DFT results

| crystal | symmetry | functional | result |
|---|---|---|---|
| K₃S₆Sc₂Tl | P3̄m1, No. 164 | HSE06 | cell volume V 285.0 Å³; number of formula units Z 1; volume per atom 23.75 Å³ |
| TiSnO4 | I-4m2 | MACE-MPA-0 (machine-learned potential) | unit cell volume (Z = 2) 156.4 Å³ |
| AgC₄GaN₄ | P4̄3m, No. 215 | vdW-DF3-opt2 | cell volume 232.6 Å³; number of formula units Z 1; volume per atom 23.26 Å³ |
| BiTe₃Y₄ | Pmmm, No. 47 | r²SCAN | unit-cell volume 239.0 Å³; number of formula units Z 1 |
| GeMn₄Se₈ | R3̄m, No. 166 | r²SCAN | unit cell volume (hexagonal axes) 875.2 Å³; number of atoms in the cell 39 |
| AgCu₃ | R3̄m, No. 166 | PBEsol | cell volume (hexagonal axes, 24 atoms) 308.1 Å³ |
| Cr₃InS₆ | R3, No. 146 | r²SCAN | unit cell volume (hexagonal axes, 30 atoms) 549.6 Å³ |
| Be₂Fe₉Ga₂Nb₅ | P6̄m2, No. 187 | r²SCAN | volume of the conventional unit cell (Z = 1) 235.3 Å³ |
| In₅Sn | C2/m, No. 12 | PBEsol | volume of the unit cell 309.2 Å³; number of atoms in the cell 12; volume per atom 25.77 Å³ |
| CdHgSe₂ | P3m1, No. 156 | PBEsol | volume of the unit cell 115.6 Å³; number of formula units Z 1; volume per atom 28.90 Å³ |
| MgNiPtIn | P4/mmm | r²SCAN | unit-cell volume 247.5 Å³; number of atoms in the cell 16 |
| Ag₃Ni | Pm3̄m, No. 221 | LDA | conventional cell volume (4 atoms) 58.17 Å³ |
| Ba₂BiO₆Ta | P4/mmm, No. 123 | PBEsol | unit cell volume (10 atoms) 156.2 Å³; volume per atom 15.62 Å³ |
| F₄LuTl | Pbcm, No. 57 | HSE06 | cell volume V (Z = 4) 466.6 Å³ |
| Al₂CaZn | R3̄m, No. 166 | PBEsol | unit-cell volume (hexagonal axes, Z = 3) 257.1 Å³ |
| O₆PbSr₂Zr | P4mm, No. 99 | SevenNet-0 (machine-learned potential) | unit-cell volume 154.4 Å³; number of atoms in the cell 10 |
| F₁₂HHf₃Na | C2/c, No. 15 | r²SCAN | conventional cell volume (68 atoms) 733.0 Å³ |
| Cs₂H₆LiY | Fm3̄m, No. 225 | r²SCAN | unit cell volume 731.2 Å³; number of formula units Z 4 |
| NbHSe2 | P63/mmc | PBE | unit cell volume 157.4 Å³; number of formula units Z 2 |
| GaIn₂Te₃ | Immm, No. 71 | MACE-MPA-0 (machine-learned potential) | volume of the conventional unit cell 351.7 Å³; number of formula units Z 2 |
| GeSn | P6̄m2, No. 187 | GFN1-xTB (tight binding) | volume of the conventional unit cell 113.4 Å³; number of formula units Z 2 |
| AlHf₃S₆ | C2/m, No. 12 | r²SCAN+rVV10 | volume of the unit cell 390.4 Å³; number of atoms in the cell 20 |
| Ga₂Mg₃O₆ | R3m, No. 160 | HSE06 | unit-cell volume (hexagonal axes) 364.0 Å³; number of formula units Z 3 |
| Bi₂Hf₂Si₃ | P1, No. 1 | r²SCAN+rVV10 | cell volume (Z = 11) 1699 Å³ |